First-principles data

With PET-MAD-S 1.6 (machine-learned potential), we obtain for TiSbTe (Immm) a unit cell volume of 282.5 Å³ and a number of atoms in the cell of 12.
Calculations on Ni6Pt2Ge (C2/m) with r2SCAN meta-GGA yield a unit cell volume of 216.2 Å³ and a number of atoms in the cell of 18.
Calculations on Li3CuFe2O6 (C2/m) with r2SCAN+U yield a unit cell volume (Z = 2) of 215.0 Å³ and a volume per atom of 8.960 Å³.
With r2SCAN meta-GGA, we obtain for Y2Hf3ScRh6 (I4mm) a unit cell volume (Z = 2) of 433.7 Å³ and a volume per atom of 18.07 Å³.